First-principles data

tetragonal HfCoCuSi₂ (I-4m2) by AM05 => volume of the unit cell (Z = 2) 133.4 Å³, volume per atom 13.34 Å³
hcp Ru (P63/mmc) by r2SCAN => unit-cell volume (2 atoms) 26.98 Å³
Cs2HfCl6 (Fm-3m) by AM05 => unit-cell volume (36 atoms) 1217 Å³, volume per atom 33.80 Å³
rhombohedral KScSTe (R3m) by PET-OMat-S (machine-learned potential) => volume of the conventional unit cell (hexagonal axes) 333.7 Å³, number of formula units Z 3
monoclinic MgGeO₃ (C2/m) by rigid-ion Morse (force field) => unit cell volume (Z = 4) 221.6 Å³
orthorhombic Y₆Au₅ (Immm) by r2SCAN => unit cell volume 543.6 Å³, number of atoms in the cell 22
rhombohedral Sb₂Te₂S (R3m) by rev-vdW-DF2 => cell volume (hexagonal axes, Z = 3) 452.3 Å³
Mg2WMoN4 (Pbcm) by r2SCAN => volume of the conventional unit cell 309.4 Å³, number of formula units Z 4
KAlTe2 (I-42d) by r2SCAN+rVV10 => unit cell volume (16 atoms) 562.7 Å³
cubic AlInGa₆Sb₈ (F-43m) by r2SCAN => unit cell volume 1902 Å³, number of atoms in the cell 64
tetragonal Ba₃CaTb₈Pd₄O₂₀ (I4) by r2SCAN => unit cell volume 998.6 Å³, number of formula units Z 2, volume per atom 13.87 Å³
monoclinic Ba₂Ti₃Nb₄O₁₈ (P2₁/c) by r2SCAN+U => volume of the conventional unit cell (54 atoms) 689.0 Å³